{"compound": "Ge7SnTe8", "space_group": "R3m, No. 160", "system": "neutral vacancy on the germanium sublattice, Ge-rich", "method": "r2SCAN+rVV10", "defect formation energy [eV]": -0.16}
{"compound": "HfNiRuSi2", "space_group": "I-4m2, No. 119", "system": "neutral hafnium antisite on the ruthenium site, 25-atom cell, from the pure elements", "method": "SevenNet-0 (machine-learned potential)", "defect formation energy [eV]": 1.45}
{"compound": "S3Sc4", "space_group": "Cmmm, No. 65", "system": "neutral vacancy on the sulfur sublattice (site 1 of 2), 28-atom cell, Sc-rich", "method": "r2SCAN-L", "remark": "doubtful: it includes the strain energy of another functional's geometry", "defect formation energy [eV]": 0.81}
{"compound": "BaIr2O6", "space_group": "P-31m, No. 162", "system": "neutral vacancy on the iridium sublattice, Ir-rich", "method": "r2SCAN meta-GGA", "defect formation energy [eV]": 3.82}
{"compound": "BaGeO4Sr", "space_group": "P21/m, No. 11", "system": "neutral barium self-interstitial, 28-atom cell, from the pure elements", "method": "DFT (PBEsol)", "defect formation energy [eV]": 0.85}
{"compound": "CaInGaF6", "space_group": "P312", "system": "neutral H interstitial, 27-atom cell, from the pure elements", "method": "r2SCAN meta-GGA", "defect formation energy [eV]": 1.56}
{"compound": "EuO2Rb", "space_group": "R-3m, No. 166", "system": "neutral vacancy on the rubidium sublattice, 28-atom cell, from the pure elements", "method": "r2SCAN meta-GGA", "remark": "doubtful: it includes the strain energy of another functional's geometry", "defect formation energy [eV]": 2.12}
{"compound": "CaFe2Ni3", "space_group": "P6/mmm, No. 191", "system": "neutral vacancy on the nickel sublattice, 36-atom cell, from the pure elements", "method": "r2SCAN+rVV10", "defect formation energy [eV]": 2.02}
{"compound": "CuMg5Zn4", "space_group": "P4/mmm, No. 123", "system": "neutral vacancy on the magnesium sublattice (site 3 of 3), 40-atom cell, from the pure elements", "method": "DFT (PBEsol)", "defect formation energy [eV]": 0.75}
{"compound": "InCrO3", "space_group": "R-3", "system": "neutral In-on-Cr antisite, 40-atom cell, from the pure elements", "method": "DFT (PBEsol)", "defect formation energy [eV]": 1.10}
{"compound": "InGeS3", "space_group": "P-31m", "system": "neutral Ge vacancy, Ge-rich", "method": "r2SCAN+rVV10", "defect formation energy [eV]": 2.32}
{"compound": "NaPRb2", "space_group": "P63/mmc, No. 194", "system": "neutral vacancy on the rubidium sublattice, 32-atom cell, from the pure elements", "method": "r2SCAN meta-GGA", "defect formation energy [eV]": 1.04}
{"compound": "CoPS", "space_group": "Pmn21", "system": "neutral P vacancy, 24-atom cell, from the pure elements", "method": "HSE06 hybrid DFT", "remark": "doubtful: it includes the strain energy of another functional's geometry", "defect formation energy [eV]": 3.70}
{"compound": "Al8As7P", "space_group": "R3, No. 146", "system": "neutral vacancy on the aluminum sublattice (site 2 of 4), 64-atom cell, from the pure elements", "method": "MACE-MPA-0 (machine-learned potential)", "defect formation energy [eV]": 2.47}
{"compound": "ZrFe5Ga7", "space_group": "C2", "system": "neutral Ga vacancy (next to 4 Fe and 6 Ga), 26-atom cell, from the pure elements", "method": "SevenNet-0 (machine-learned potential)", "defect formation energy [eV]": 0.69}
{"compound": "Fe3Sn7", "space_group": "Im-3m, No. 229", "system": "neutral interstitial hydrogen, 40-atom cell, Fe-rich", "method": "r2SCAN meta-GGA", "defect formation energy [eV]": 0.17}
{"compound": "Mo3Se8W", "space_group": "Imm2, No. 44", "system": "neutral tungsten antisite on the molybdenum site (site 2 of 2), 24-atom cell, from the pure elements", "method": "r2SCAN+rVV10", "defect formation energy [eV]": 0.41}
{"compound": "GaMo4S8", "space_group": "R3m, No. 160", "system": "neutral vacancy on the molybdenum sublattice, site 9b at 0.2 0.8 0.2, Mo-rich", "method": "r2SCAN meta-GGA", "defect formation energy [eV]": 2.93}
{"compound": "AuPd6Zn", "space_group": "P4/mmm, No. 123", "system": "neutral palladium antisite on the gold site, 32-atom cell, from the pure elements", "method": "DFT (PBEsol)", "defect formation energy [eV]": 0.15}
{"compound": "TaNb4VC3", "space_group": "P3m1", "system": "neutral Ta-on-V antisite, 36-atom cell, from the pure elements", "method": "HSE06 hybrid DFT", "remark": "doubtful: it includes the strain energy of another functional's geometry", "defect formation energy [eV]": -0.54}
{"compound": "Nb3Si4Ti3", "space_group": "Amm2, No. 38", "system": "neutral vacancy on the silicon sublattice (site 3 of 3), 30-atom cell, from the pure elements", "method": "mBEEF", "remark": "doubtful: it includes the strain energy of another functional's geometry", "defect formation energy [eV]": 3.40}
{"compound": "1T-PtSe2", "space_group": "P-3m1, No. 164", "system": "neutral platinum self-interstitial, 27-atom cell, Se-rich", "method": "rVV10", "defect formation energy [eV]": 2.95}
{"compound": "MnP-type IrSi", "space_group": "Pnma, No. 62", "system": "neutral vacancy on the silicon sublattice, Si-rich", "method": "r2SCAN meta-GGA", "defect formation energy [eV]": 3.22}
{"compound": "Cu2CdSnTe4", "space_group": "I-42m", "system": "neutral Cu vacancy, Cu-rich", "method": "r2SCAN+rVV10", "defect formation energy [eV]": 0.16}